crystal	symmetry	system	method	remark	result
Ge4Te3Se	R3m	-	HSE06+SOC	-	intrinsic Seebeck coefficient along the a axis at room temperature 476 uV/K; intrinsic Seebeck coefficient along the a axis at 600 K 260 uV/K; intrinsic Seebeck coefficient along the a axis at 900 K 193 uV/K; thermopower S (undoped, c direction, 300 K) -186 uV/K; thermopower S (undoped, c direction, 600 K) -53 uV/K; thermopower S (undoped, c direction, 900 K) -16 uV/K
Ca$_2$CeO$_4$	Pbam, no. 55	-	r2SCAN meta-GGA	-	E above hull 39 meV atom⁻¹; cohesive energy per atom 6.18 eV/atom; density ρ 4.66 g cm⁻³
RbPbSnBr$_5$	C2/c, no. 15	119Sn Mössbauer spectrum	r2SCAN+rVV10	-	Sn Mössbauer shift δ (w.r.t. CaSnO$_3$ or SnO$_2$) 3.95 mm/s; QS(Sn) 0.54 mm/s; electric field gradient V$_{zz}$ at Sn -5.88 ×10²¹ V/m²; electric field gradient asymmetry η at the tin nucleus 0.85
SrCaTiO$_4$	I4mm, no. 107	-	r2SCAN meta-GGA	-	⟨q$_{Bader}$⟩(Sr) 1.59 e; ⟨q$_{Bader}$⟩(Ca) 1.60 e; ⟨q$_{Bader}$⟩(Ti) 2.32 e; ⟨q$_{Bader}$⟩(O) -1.38 e
Hf$_5$Fe$_2$Au	I4/mcm, no. 140	$\mathrm{Nb_{Hf}}$ (14-fold site), 1 in 20	HSE06 hybrid DFT	-	substitution energy 0.63 eV
MgAl$_2$O$_4$	C2/m, no. 12	-	r2SCAN meta-GGA	-	magnetization M 0.00 Bohr magnetons per atom
MoFeNi$_6$	P4/mmm, no. 123	-	r2SCAN meta-GGA	-	CIELAB lightness 86; CIELAB a* (+ red, − green) 1; CIELAB b* 2; chroma (C*$_{ab}$) 2
R-3c Ga$_2$O$_3$(10-11) deposited on Cmce Bi$_2$TeO$_6$(110)	-	-	r2SCAN+rVV10 with HSE06 band edges	-	barrier height for holes going from the film to the substrate -0.901 eV; barrier height for electrons going from the substrate to the film 0.767 eV
Tl$_3$TaSe$_3$S	R3m, no. 160	-	r2SCAN shifted to the HSE06 gap+SOC	-	calculated offset of the absorption onset above the band gap 0.23 eV; direct absorption onset at α = 10 μm⁻¹ 2.85 eV; direct absorption coefficient at 589 nm 0.00 per μm; photovoltaic efficiency limit of a 0.5 μm film from direct optical transitions 11.8 %
H$_3$BOF$_4$	P-1, no. 2	-	PET-OMAD-S+D3(BJ) (machine-learned potential)	without LO-TO splitting	maximum zone-center phonon frequency (no LO-TO splitting) 3085 1/cm
AgBS2O8	P4/ncc	-	r2SCAN shifted to the HSE06 gap	-	direct absorption onset at α = 1 μm⁻¹ 6.47 eV; calculated offset of the absorption onset above the band gap 0.69 eV; direct absorption onset at α = 10 μm⁻¹ 8.30 eV; direct absorption coefficient at 589 nm 0.00 per μm; photovoltaic efficiency limit of a 0.5 μm film from direct optical transitions 0.0 %
Sc$_7$Zr$_5$	Cm, no. 8	-	r2SCAN meta-GGA	-	formation energy from the elements 0.06 eV/atom
Bi2Sn3Te2S4	R-3m	-	HSE06+SOC	-	undoped electrical conductivity over relaxation time at room temperature 0.14 ×10¹⁸ per Ω m s; undoped electrical conductivity over relaxation time at 600 K 1.2 ×10¹⁸ per Ω m s; undoped electrical conductivity over relaxation time at 900 K 3.0 ×10¹⁸ per Ω m s
La$_2$Pt$_4$B	P2$_1$/m, no. 11	(10-2) surface	r2SCAN meta-GGA	-	work function 3.24 eV
Pt$_2$GeBi$_3$	Pm, no. 6	-	r2SCAN+rVV10	-	electron occupation of the 5d subshell per platinum atom 8.9; E$_F$-referenced center of mass of the occupied Pt 5d partial DOS -3.79 eV; electron occupation of the 4s subshell per germanium atom 1.6; E$_F$-referenced center of mass of the occupied Ge 4s partial DOS -8.34 eV; electron occupation of the 4p subshell per germanium atom 2.6; E$_F$-referenced center of mass of the occupied Ge 4p partial DOS -3.18 eV
BaGa$_2$GeSe$_6$	P1, no. 1	at 300 K	r2SCAN+rVV10	-	median free path ℓ of the phonons that carry heat 14 nm; v$_{median}$ of heat-carrying phonons 1.8 km/s; median τ of heat-carrying phonons 7.3 ps
Cs$_2$TaBr$_6$	P-3m1, no. 164	(0001) surface, 18.8 Å film	PET-OMat-S (machine-learned potential)	-	surface energy σ 0.01 J/m^2
AgCr$_2$Te$_4$	Fd-3m, no. 227	(110) surface, terminated by a half layer of Cr, with Te beneath	r2SCAN+rVV10	-	work function 4.56 eV
Rb$_3$TeF	Pm-3m, no. 221	-	r2SCAN+rVV10	-	shear modulus μ 14.1 GPa; elastic modulus 35.0 GPa; Poisson's ratio 0.24; density ρ 4.09 g cm⁻³; K 22.5 GPa; universal elastic anisotropy (A$_U$) 0.22
Ca$_3$Zn$_2$Ga$_9$	Immm, no. 71	-	r2SCAN meta-GGA	-	⟨q$_{Bader}$⟩(Ca) 1.35 e; ⟨q$_{Bader}$⟩(Zn) -0.13 e; ⟨q$_{Bader}$⟩(Ga) -0.42 e
Ba$_2$AuSi$_3$	Fmmm, no. 69	-	r2SCAN meta-GGA	-	Ba 5d partial density of states at the Fermi level per eV per Ba atom 0.23; Au 5d partial density of states at the Fermi level per eV per Au atom 0.021; Si 3p partial density of states at the Fermi level per eV per Si atom 0.12
LiV(HPO$_4$)(PO$_4$)	P2$_1$, no. 4	-	r2SCAN+U	-	V magnetic moment 0.79 Bohr magnetons
Tl$_2$PdHgCl$_6$	C2/m, no. 12	+3% shear strain between [001] and [010]	r2SCAN meta-GGA	-	static dielectric constant κ 11.2
Ti$_3$BC$_3$	P4/mmm, no. 123	-	DFT (PBEsol)	-	electronic density of states near the Fermi level (within about 0.2 eV) 0.256 states/eV per atom; shear modulus (VRH average) 160.4 GPa; Young's modulus (Voigt–Reuss–Hill average) 391.0 GPa; second-order elastic constant C$_{11}$ 445.6 GPa; second-order elastic constant C$_{12}$ 150.6 GPa; second-order elastic constant C$_{13}$ 77.66 GPa